Calculated properties

Q: What does r2SCAN with HSE06 band edges give for a missing aluminum atom in CaAl₄S₇ in No. 31 (4b (0.25, 0.84, 0.73))?
A: The transition level above valence band (-1/-3) is 2.60 eV and the transition level below conduction band (-1/-3) is 1.91 eV.

Q: What does r2SCAN with HSE06 band edges give for interstitial hydrogen in RuPS in No. 14?
A: The transition level above valence band (+1/0) is 1.06 eV, the transition level below conduction band (+1/0) is 0.17 eV, the transition level above valence band (0/-1) is 1.17 eV and the transition level below conduction band (0/-1) is 0.06 eV.

Task: estimate the r2SCAN+rVV10 with HSE06 band edges result for interstitial tellurium in AgCuAl₂Te₄ in No. 121.
Answer: transition level above valence band (+1/0) 0.45 eV and transition level below conduction band (+1/0) 1.04 eV

Task: estimate the HSE06 result for a missing silicon atom in CdSiP₂ chalcopyrite.
Answer: transition level above valence band (+2/0) 0.67 eV and transition level below conduction band (+2/0) 1.34 eV

Q: What does r2SCAN+rVV10 with HSE06 band edges give for Sr vacancy in Sr3SiO in Pnma (site 4c at 0.01 0.25 0.06) (remark: From another starting structure this defect rearranged the whole cell, so a lower form exists, its energies are upper limits, and its levels may be wrong)?
A: The transition level above valence band (0/-1) is 0.01 eV, the transition level below conduction band (0/-1) is 0.70 eV, the transition level above valence band (-1/-2) is 0.02 eV and the transition level below conduction band (-1/-2) is 0.68 eV.

Task: estimate the HSE06 result for the arsenic-arsenic pair (As_Ga–As_Ga) in GaAs.
Answer: transition level above valence band (+3/+2) 0.04 eV and transition level below conduction band (+3/+2) 1.31 eV

Q: What does r2SCAN+rVV10 with HSE06 band edges give for Sb on Ge's site in LaInGeS4 in P21?
A: The transition level above valence band (+1/0) is 0.61 eV, the transition level below conduction band (+1/0) is 1.56 eV, the transition level above valence band (0/-1) is 0.76 eV and the transition level below conduction band (0/-1) is 1.41 eV.

Q: What does HSE06 give for interstitial silver in Ag₂CdO₄ in No. 88 (remark: further charges may be stable)?
A: The transition level above valence band (+2/+1) is 0.64 eV, the transition level below conduction band (+2/+1) is 1.51 eV, the transition level above valence band (+1/0) is 2.14 eV and the transition level below conduction band (+1/0) is 0.01 eV.

Task: estimate the HSE06 result for magnesium-site dysprosium in MgGa₄O₇ in No. 15 (remark: 4f levels left out).
Answer: transition level above valence band (+1/0) 4.47 eV and transition level below conduction band (+1/0) 0.04 eV

Q: What does r2SCAN with HSE06 band edges give for N on O's site in rock-salt CaO in Fm-3m?
A: The transition level above valence band (+1/0) is 1.06 eV, the transition level below conduction band (+1/0) is 4.25 eV, the transition level above valence band (0/-1) is 2.46 eV and the transition level below conduction band (0/-1) is 2.86 eV.

Q: What does r2SCAN with HSE06 band edges give for phosphorus-site carbon in CdAsP in No. 24?
A: The transition level above valence band (+1/-1) is 0.38 eV and the transition level below conduction band (+1/-1) is 0.77 eV.

Task: estimate the r2SCAN+rVV10 with HSE06 band edges result for oxygen-site chlorine in stibioclaudetite (SbAsO₃) in No. 14 (at (0.02, 0.59, 0.67) on a 4e lattice site) (remark: further charges may be stable).
Answer: transition level above valence band (+1/-1) 3.02 eV and transition level below conduction band (+1/-1) 1.47 eV

Task: estimate the HSE06 result for interstitial hydrogen in BaBiBS₄ in No. 12.
Answer: transition level above valence band (+1/-1) 1.80 eV and transition level below conduction band (+1/-1) 0.99 eV

Task: estimate the DD-RSH-CAM result for a missing oxygen atom in LaTmO₃ in No. 62 (4c site (0.45, 0.25, 0.62)) (remark: further charges may be stable; 4f levels left out).
Answer: transition level above valence band (-1/-2) 6.57 eV and transition level below conduction band (-1/-2) 1.17 eV

Task: estimate the HSE06 result for the Sb<sub>In</sub> defect in melt-quenched amorphous InGaZnO<sub>4</sub> (site-averaged) (remark: this method failed its lab check; a learned potential made the glass; only 1 of 6 sites gave a value).
Answer: transition level above valence band (0/-1) 3.55 eV and transition level below conduction band (0/-1) -0.77 eV

Q: What does r2SCAN with HSE06 band edges give for a missing nitrogen atom in Ba₃ZnON₂ in No. 123 (remark: further charges may be stable)?
A: The transition level above valence band (+1/0) is 1.29 eV and the transition level below conduction band (+1/0) is 0.00 eV.